DFT results

crystal  symmetry  method  result  observed
AgWO4  No. 13  r2SCAN shifted to the HSE06 gap  index of refraction at 41° to the a-axis for a wavelength of 589 nm 2.17; n at 589 nm along the indicatrix axis 38° from the crystallographic c axis 1.50; refractive index n_b at 589 nm 2.52  -
CsAgYBr6  C2  r2SCAN+rVV10 shifted to the HSE06 gap  index of refraction at 38° to the a-axis for a wavelength of 589 nm 1.73; n at 589 nm along the indicatrix axis 43° from the crystallographic c axis 2.35; refractive index n_b at 589 nm 2.90  -
TlOF  Pnma  r2SCAN shifted to the HSE06 gap  refractive index n_a at 589 nm 2.42; refractive index n_b at 589 nm 2.47; refractive index at 589 nm for light polarized along c 2.37  -
Rb2TmInI6  No. 148  r2SCAN+rVV10 shifted to the HSE06 gap  refractive index perpendicular to the c axis at 589 nm 2.14; refractive index at 589 nm for light polarized along c 2.08  -
CaCuMgF6  No. 163  r2SCAN shifted to the HSE06 gap  refractive index perpendicular to the c axis at 589 nm 1.42; refractive index at 589 nm for light polarized along c 1.41  -
La3AuO6  No. 10  r2SCAN shifted to the HSE06 gap  index of refraction at 43° to the a-axis for a wavelength of 589 nm 2.04; n at 589 nm along the indicatrix axis 28° from the crystallographic c axis 2.25; refractive index n_b at 589 nm 2.29  -
YBr  R-3m  r2SCAN+rVV10 shifted to the HSE06 gap  refractive index perpendicular to the c axis at 589 nm 3.23; refractive index at 589 nm for light polarized along c 4.77  -
NaMn(SO4)2  No. 12  r2SCAN+U shifted to the HSE06 gap  589 nm refractive index along an indicatrix axis inclined at 23° to b 1.72; n at 589 nm along the indicatrix axis 27° from the crystallographic c axis 1.73; index of refraction at 21° to the a-axis for a wavelength of 589 nm 1.89  -
C12H13IN2O4  No. 4  r2SCAN+rVV10 shifted to the HSE06 gap  index of refraction at 40° to the a-axis for a wavelength of 589 nm 1.58; refractive index n_b at 589 nm 1.89; n at 589 nm along the indicatrix axis 44° from the crystallographic c axis 2.08  -
C18H18Cl2O  No. 2  r2SCAN+rVV10 shifted to the HSE06 gap  n (λ = 589 nm, E nearly ⊥ bc) 1.72; 589 nm refractive index along an indicatrix axis inclined at 19° to b 1.77; n at 589 nm along the indicatrix axis 25° from the crystallographic c axis 1.89  -
NiPdNpO6  No. 163  r2SCAN+U shifted to the HSE06 gap  refractive index perpendicular to the c axis at 589 nm 3.04; refractive index at 589 nm for light polarized along c 2.65  -
CsRbCd2Sb2  P-3m1  r2SCAN+rVV10 shifted to the HSE06 gap  refractive index perpendicular to the c axis at 589 nm 3.76; refractive index at 589 nm for light polarized along c 2.62  -
lithium iodide  No. 194  r2SCAN shifted to the HSE06 gap + SOC  refractive index perpendicular to the c axis at 589 nm 2.09; refractive index at 589 nm for light polarized along c 2.10  LiI (Fm-3m): refractive index 1.96 (at 470 nm, Eu-activated), refractive index 1.96 (298 K, Eu-activated)
C12H14N4O4  No. 2  r2SCAN+rVV10 shifted to the HSE06 gap  589 nm refractive index along an indicatrix axis inclined at 37° to b 1.55; index of refraction at 51° to the a-axis for a wavelength of 589 nm 2.14; n at 589 nm along the indicatrix axis 31° from the crystallographic c axis 2.64  -
RbK3P2O7  No. 20  r2SCAN shifted to the HSE06 gap  refractive index n_a at 589 nm 1.53; refractive index n_b at 589 nm 1.54; refractive index at 589 nm for light polarized along c 1.53  -
RbLaCr2O8  No. 126  r2SCAN shifted to the HSE06 gap  refractive index perpendicular to the c axis at 589 nm 2.14; refractive index at 589 nm for light polarized along c 2.13  -
CuVS2  No. 194  r2SCAN shifted to the HSE06 gap  refractive index perpendicular to the c axis at 589 nm 3.05; refractive index at 589 nm for light polarized along c 3.65  -
CeNiNpO6  No. 163  r2SCAN+U shifted to the HSE06 gap  refractive index perpendicular to the c axis at 589 nm 2.42; refractive index at 589 nm for light polarized along c 2.41  -
Mg2InNpO6  No. 146  r2SCAN shifted to the HSE06 gap  refractive index perpendicular to the c axis at 589 nm 2.01; refractive index at 589 nm for light polarized along c 1.99  -
TlBr2Cl  No. 52  r2SCAN+rVV10 shifted to the HSE06 gap  refractive index n_a at 589 nm 2.47; refractive index n_b at 589 nm 2.43; refractive index at 589 nm for light polarized along c 2.39  -
MgZn2N2  No. 164  r2SCAN shifted to the HSE06 gap  refractive index perpendicular to the c axis at 589 nm 2.52; refractive index at 589 nm for light polarized along c 2.95  -
FrNiCoF6  Imma  r2SCAN+U shifted to the HSE06 gap  refractive index n_a at 589 nm 1.65; refractive index n_b at 589 nm 1.72; refractive index at 589 nm for light polarized along c 1.74  -
BaV2F8  C2/m  r2SCAN+U shifted to the HSE06 gap  index of refraction at 8° to the a-axis for a wavelength of 589 nm 1.55; refractive index (589 nm, nearly ⊥ ab plane) 1.56; refractive index n_b at 589 nm 1.63  -
C12H15Cl2CoN4O  No. 2  r2SCAN+rVV10 shifted to the HSE06 gap  n at 589 nm along the indicatrix axis 22° from the crystallographic c axis 1.75; 589 nm refractive index along an indicatrix axis inclined at 38° to b 1.92; index of refraction at 30° to the a-axis for a wavelength of 589 nm 1.94  -